DFT-r2SCAN run on 12R-Ru3ZrBa4O12 finished: Pugh's ductility index (B/G) = 2.91, longitudinal wave speed c_L = 5.35 km/s, transverse acoustic velocity = 2.60 km/s, average sound speed v_avg = 2.92 km/s, Debye temperature = 360 K, glass limit of κ_lat = 1.0 W m-1 K-1